Computed values

r2SCAN run on In8IrO8 (space group Fm-3m) finished: magnetic moment = 0.1 μB/atom